Simulation summary

Task: estimate the r2SCAN+rVV10 with HSE06 band edges result for N_Se in tetragonal CuHg2AlSe4 (space group I-4, no. 82) (growth conditions giving the lowest defect formation energy).
Answer: formation energy in the +1 charge state with the Fermi level at the valence band maximum 4.16 eV, formation energy in the 0 charge state with the Fermi level at the valence band maximum 3.47 eV and formation energy in the -1 charge state with the Fermi level at the valence band maximum 3.50 eV